Simulation summary

Compound	Space group	System	Functional	Remark	Result
Hf3Sn2Se5Te5	P1, triclinic	neutral vacancy on the Se sublattice (site 5 of 5), supercell of 30 atoms	r2SCAN+D3(BJ)-ATM	-	average DOS within approximately ±0.4 eV of the Fermi level 0.299 states/eV per atom
V-Cr-Zn compound V5Cr4Zn	P4/mmm, tetragonal	-	r²SCAN	-	Drude plasma energy ħΩ_p 3.71 eV; root mean square (RMS) electron velocity on the Fermi surface 2.82 ×10⁵ m/s; ρ0 × λ 11.1 ×10⁻¹⁶ Ω m²; min. plasma freq. 1.66 eV; Drude plasma energy (maximum over directions) 4.39 eV; product of bulk resistivity and mean free path (ρ0λ) along the optimal axis 7.99 ×10⁻¹⁶ Ω m²
MnO2(110) [P4_2/mnm] with a SnF3(110) [Fm-3m] overlayer	-	-	r2SCAN+rVV10	-	work of separation per unit area 1.08 J/m2; shortest interfacial contact distance 1.99 Å; interface dipole -2.22 eV
arsenic-tellurium-selenium glass (5 at.% As, 10 at.% Te and 85 at.% Se)	-	-	r2SCAN with HSE06's shift	a learned potential made the glass; this method failed a lab check: Tauc gap, between like materials	computed Tauc bandgap Eg 1.30 eV